Calculated properties

Crystal & Space group & Case & experiment & Theory & Remark & Result \\
\hline
Ga4AlAs5 & Imm2 & (100) surface, 8.1 Å film & - & optB88-vdW & doubtful: it includes the strain energy of another functional's geometry & surface energy σ 0.77 J m-2 \\
Mg$_{2}$Cu$_{3}$SbO$_{6}$ & R$\bar{3}$c, #167 & - & - & r²SCAN & - & per-atom electron population of the occupied Cu(3d) states 9.6; occupied Cu 3d band center relative to the valence band maximum -1.43 eV; per-atom electron population of the occupied Sb(5s) states 0.7; occupied Sb 5s band center relative to the valence band maximum -9.89 eV; per-atom electron population of the occupied Sb(5p) states 1.1; occupied Sb 5p band center relative to the valence band maximum -6.73 eV \\
CoRh2TiO6 & R3 & - & - & r²SCAN+U shifted to the HSE06 gap & - & long-wavelength index of refraction 2.76; ε$_{∞}$ 7.59; n(589 nm) 3.02; Δn (long-wavelength limit) 0.013; Δn(589 nm) 0.035; Abbe value 6.8 \\
RhY$_{5}$S$_{4}$ & I4/mmm, #139 & - & - & r²SCAN & metallic, and in good metals electrons carry most of the heat & Pugh's ratio B/G 1.88; longitudinal wave speed c$_{L}$ 5.49 km/s; speed of sound (transverse waves) 3.06 km/s; average speed of sound 3.41 km/s; Debye temperature θ$_{D}$ 364 K; lower limit of lattice thermal conductivity 0.83 W/(m K) \\
cubic TiN(100) contact on cubic OsSi(100) & - & - & - & r²SCAN+rVV10 with HSE06 band edges & this method failed a lab check: a barrier's change between two metals on one substrate & Schottky barrier to the conduction band 0.737 eV; Schottky barrier to the valence band 0.0573 eV \\
OsFeCsO$_{6}$ & P312, #149 & - & - & r²SCAN+U & - & size of the spin moment per iron atom with spin-orbit interaction included 3.92 μ_B \\
Sc2CuB6 & Pbam & - & - & r²SCAN & - & average imaginary part of the interband relative permittivity (800–2500 nm) 27 \\
NaK$_{2}$BP$_{2}$ & C2/m, #12 & - & - & r²SCAN+rVV10 & - & ⟨V$_{Bader}$⟩(K) 23.3 Å3; ⟨V$_{Bader}$⟩(Na) 10.6 Å3; ⟨V$_{Bader}$⟩(B) 19.5 Å3; ⟨V$_{Bader}$⟩(P) 40.8 Å3 \\
Zn$_{2}$CdS$_{3}$ & Cc, #9 & conduction electrons & - & r²SCAN+SOC & - & Seebeck coefficient (1e+18 cm⁻³ doping, 600 K) -369 μV K⁻¹; Seebeck coefficient (1e+19 cm⁻³ doping, 600 K) -183 μV K⁻¹; Seebeck coefficient (1e+20 cm⁻³ doping, 600 K) -58 μV K⁻¹ \\
Ru$_{3}$Mn$_{8}$W & P3m1, #156 & - & - & r²SCAN & - & partial DOS of W 5d states at E$_{F}$ per eV and W atom 1.04; partial DOS of Mn 3d states at E$_{F}$ per eV and Mn atom 0.64; partial DOS of Ru 4d states at E$_{F}$ per eV and Ru atom 0.83 \\
Pd$_{3}$K$_{2}$S$_{4}$ & Fddd, #70 & T/K = 300 & - & r²SCAN & - & median free path ℓ of the phonons that carry heat 5.5 nm; thermal-conductivity-weighted median phonon group velocity 1.6 km/s; median lifetime of heat-carrying phonons 3.5 ps \\
GaNaGe$_{2}$O$_{6}$ pyroxene & - & - & - & HSE06 with spin-orbit coupling & - & ΔE$_{g}$ (smallest vertical gap minus band gap, HSE06 with SOC) 0.25 eV; HSE06 band gap reduction due to spin-orbit coupling 0.00 eV \\
Al$_{2}$Gd$_{6}$SiS$_{14}$ & P3, #143 & - & - & r²SCAN & - & d$_{NN}$(Si–S) 2.11 Å; d$_{NN}$(Al–S) 2.20 Å; d$_{NN}$(Gd–S) 2.76 Å \\
Co$_{2}$NbSc & P4/mmm, #123 & - & - & r²SCAN & - & Nb quadrupolar coupling constant C$_{Q}$ (absolute value) 29.0 MHz; highest zero-field quadrupole resonance frequency of the Nb nuclei 4.84 MHz; V$_{zz}$(Co) 0.49 ×10²¹ V/m²; electric field gradient asymmetry η at the cobalt nucleus 0.00; Co quadrupolar coupling constant C$_{Q}$ (absolute value) 4.96 MHz; highest zero-field quadrupole resonance frequency of the Co nuclei 1.06 MHz \\
AcHBrCl & R3m, #160 & - & - & r²SCAN+rVV10 & - & occupied Br 4p band center relative to the valence band maximum -1.19 eV; per-atom electron population of the occupied Cl(3p) states 5.3; occupied Cl 3p band center relative to the valence band maximum -1.94 eV \\
C$_{6}$H$_{16}$N$_{2}$S$_{4}$W & P$\bar{1}$, #2 & - & - & r²SCAN+rVV10 shifted to the HSE06 gap & - & energy at which direct absorption first reaches 1 per micrometre 3.31 eV; calculated absorption onset energy minus bandgap 0.14 eV; energy at which direct absorption first reaches 10 per micrometre 3.37 eV; direct absorption coefficient at 589 nm 0.00 per μm; ideal PCE at 0.5 μm absorber thickness (direct transitions only) 2.3 % \\
orthorhombic InAgS$_{2}$ & - & neutral indium vacancy (VIn), μ_In at the In-rich limit & - & r²SCAN & - & formation energy of the unrelaxed defect 5.37 eV; Δμ$_{tot}$ 1 μ_B \\
Ga$_{5}$Cu$_{12}$Dy$_{2}$ & R$\bar{3}$m, #166 & - & - & r²SCAN & - & modulus of rigidity 51.3 GPa; modulus of elasticity in tension 135 GPa; Poisson ratio (ν) 0.32; calculated density 8.87 g/cm^3; modulus of hydrostatic compression 124 GPa; universal elastic anisotropy (A$_{U}$) 0.09 \\
Hf$_{2}$YCa$_{3}$As$_{6}$ & C2/m, #12 & - & - & r²SCAN & - & DOS at E$_{F}$ with SOC 0.22 per eV per atom \\
Mn$_{4}$Be$_{3}$Si$_{3}$O$_{12}$S & P$\bar{4}$3n, #218 & - & refractive index 1.739 (helvine, single crystal, at 589 nm, natural mineral) & r²SCAN+U and HSE06 & - & ε$_{∞}$ 2.97; ε$_{ionic}$ 3.64; refractive index n 1.72; birefringence Δn 0.000; normal-incidence reflectance below the band gap 0.071; α$_{e}$ 27.0 Å³ per formula unit \\
Ta$_{2}$RuO$_{7}$F & Cmmm, #65 & - & - & r²SCAN & without LO-TO splitting & maximum zone-center phonon frequency (no LO-TO splitting) 831 cm⁻¹ \\
K$_{2}$CdZr(C$_{2}$O$_{4}$)$_{4}$·8H$_{2}$O & I$\bar{4}$, #82 & - & - & r²SCAN+rVV10 & - & avg. Bader charge (K) 0.89 e; avg. Bader charge (Cd) 1.45 e; avg. Bader charge (Zr) 2.74 e; avg. Bader charge (H) 0.62 e; avg. Bader charge (C) 1.75 e; avg. Bader charge (O) -1.25 e \\
Al8C3N4 & R-3m & at 600 K & - & r²SCAN & - & 100 × F$_{cubic}$/F$_{harmonic}$ at classical thermal displacements 19; percentage contribution of four-phonon processes to the scattering of heat-carrying phonons 8; coherence contribution to lattice thermal conductivity in percent 3 \\
amorphous SiO2 & - & Ta on Si's site & - & HSE06 & this method failed its lab check; a learned potential made the glass; HSE06 spreads holes too much in silica & standard deviation of the (+1/0) trap level above E$_{V}$ among sites 0.17 eV; standard deviation of the (0/-1) trap level above E$_{V}$ among sites 0.34 eV \\
Ga$_{4}$AgPdY$_{2}$ & Amm2, #38 & - & - & r²SCAN & metallic, and in good metals electrons carry most of the heat & Pugh's ratio B/G 1.69; longitudinal wave speed c$_{L}$ 4.84 km/s; speed of sound (transverse waves) 2.78 km/s; average speed of sound 3.09 km/s; Debye temperature θ$_{D}$ 346 K; lower limit of lattice thermal conductivity 0.82 W/(m K) \\
Fe$_{6}$Ca$_{2}$SrAs$_{6}$ & C2/m, #12 & - & - & r²SCAN & - & avg. Bader charge (Sr) 1.44 e; avg. Bader charge (Ca) 1.47 e; avg. Bader charge (Fe) 0.48 e; avg. Bader charge (As) -1.21 e \\
NiNb$_{4}$P & P4/mcc, #124 & neutral oxygen interstitial (O$_\text{i}$), 24-atom cell, μ$_{i}$ = μ$_{i}$(pure element) & - & r²SCAN+rVV10 & - & formation energy -2.30 eV \\
ZnCdSb$_{4}$ (103) surface & P4$_{1}$, #76 & - & - & r²SCAN & may be polar & surface energy σ 0.41 J m-2 \\
Ag$_{2}$BeGeSe$_{4}$ & I$\bar{4}$ & p-type transport & - & HSE06+SOC & - & maximum PF/τ at 300 K 17 ×10¹⁰ W/(m K² s); maximum PF/τ at 600 K 40 ×10¹⁰ W/(m K² s); maximum PF/τ at 900 K 54 ×10¹⁰ W/(m K² s) \\
KVF4 & Pna21 & - & - & r²SCAN+U & - & V/N 15.0 Å³/atom \\
MnK$_{2}$Cl$_{4}$F$_{2}$ & C2/m, #12 & - & - & r²SCAN+U & - & magnetic moment per atom 0.00 Bohr magnetons per atom \\
Ga/CdSe(000$\bar{1}$) Schottky junction & - & - & - & r²SCAN with HSE06 band edges & this method failed a lab check: a barrier's change between two contacts on one III–V crystal; this method failed a lab check: a barrier's change between two nitrides or other such compounds on Si or Ge & Schottky barrier to the conduction band -0.22 eV; Schottky barrier to the valence band 1.63 eV \\